DFT results

Fe2IrB [Cmcm] | r²SCAN | real permittivity ε′ at 633 nm -0.29 | imaginary dielectric function ε_2(633 nm) 27
EuAuCd [Pnma] | r²SCAN | unscreened intraband plasma energy 2.53 eV | smallest principal value of unscreened ħω_p 2.19 eV | lowest bulk plasmon energy 8.58 eV | −ε_1/ε_2 at 633 nm 0.52 | solar absorptance α_s (opaque) 37 % | daylight transmission at 10 nm thickness 32 %
PdPtBi6 [R-3] | r2SCAN+rVV10 | calculated band-gap energy 0.00 eV
Mo6Ni6C [Fd-3m] | r²SCAN | G-modulus 130 GPa | Young modulus 339 GPa | Poisson's ratio 0.30 | mass density 9.84 g/cm^3 | bulk modulus B 282 GPa | universal elastic anisotropy (A_U) 0.03
tetragonal AgGaSe2 (110) on top of tetragonal Li2CN2 (100) | r2SCAN+rVV10 | work of separation W_sep 0.35 J/m² | shortest film–substrate distance 2.00 Å | interface dipole 1.09 eV
caoxite (CaC2O4·3H2O) | r2SCAN+rVV10 | principal EFG component V_zz at the Ca site -0.89 ×10²¹ V/m² | calcium electric field gradient (EFG) asymmetry parameter 0.30 | Ca quadrupolar coupling constant C_Q (absolute value) 0.876 MHz | maximum calcium nuclear quadrupole resonance (NQR) frequency 0.186 MHz
Hf3IrAu2Al3 [P-62m] | r²SCAN | D(E) averaged from about 0.2 eV below to about 0.2 eV above E_F 0.440 states/eV per atom
MnIrP [Pnma] | r²SCAN | average Bader charge of Mn 0.98 e | average Bader charge of Ir -0.63 e | average Bader charge of P -0.35 e
Rb2Tl2PbBr6 [C2/m] | HSE | calculated smallest direct gap 3.80 eV | calculated energy gap including spin-orbit interaction 3.11 eV | calculated E_g^dir (with SOC) 3.21 eV
Fe2NbGe [Fm-3m] | r²SCAN | wavelength of the dip in reflectivity 520 nm | minimum reflectance of the dip 47 %
HfZrMoNi [F-43m] | r²SCAN | Hf 5d contribution to N(E_F) in states per eV per Hf atom 0.34 | Zr 4d contribution to N(E_F) in states per eV per Zr atom 0.35 | Mo 4d contribution to N(E_F) in states per eV per Mo atom 0.39 | Ni 3d contribution to N(E_F) in states per eV per Ni atom 0.60
P6/mmm MgB2(10-10) on P-3m1 Pd3P2S8(0001) | r2SCAN+rVV10 with HSE06 band edges (remark: this method failed a lab check: a barrier's change between two metals on one substrate) | n-type barrier height 0.55 eV | p-type barrier height 1.98 eV
TlCdFBr2 [P21/m] | vdW-DF3-opt1 | heat of formation -1.42 eV/atom
LaNiCuIn2 [P4/nmm] | r²SCAN | spectral extent of optical hyperbolicity 0.00 eV | interband ε_2 averaged over 800–2500 nm 31
Ta2PtTi3 [R-3m] | GGA-PBEsol | D(E) averaged from about 0.2 eV below to about 0.2 eV above E_F 0.680 states/eV per atom | shear modulus (VRH average) 86.10 GPa | Hill Young's modulus E_H 223.6 GPa | C11 263.9 GPa | C12 104.9 GPa | C13 156.7 GPa
Ba2PtZrO6 [Fm-3m], Zr(Pt), under the most favorable growth conditions for the defect | r2SCAN with HSE06 band edges | energy of defect formation with the Fermi level at the gap centre -0.09 eV